Simulation summary

With SevenNet-0 (machine-learned potential), we obtain for ErHgSn [F-43m, cubic] a unit cell volume of 325.9 Å³, a number of atoms in the cell of 12 and a volume per atom of 27.16 Å³.